Calculated properties

Crystal  Space group  Method  Bulk modulus [GPa]
Zr5Te4  I4/m  r²SCAN  72
Lu3Y13O24  P1  r²SCAN  151
BaRh2Sn2  I4/mmm  SevenNet-l3i5 (machine-learned potential)  54
Ca2Ir3Sn  R-3m  r²SCAN  144
Cu3PdNi4  R-3m  EAM (force field)  137
CaCo2Ge2  I4/mmm  r²SCAN  86
MnGe2O6  P42/mnm  r2SCAN+U  251
HfVSe2Te2  Cm  rVV10  34
Sr4ZnGa3  Imm2  r²SCAN  29
Hf2ZrZnN  Cmcm  r²SCAN  155
Ba2OF2  P42/mcm  r²SCAN  32
Ta8SeS  Cm  r²SCAN  144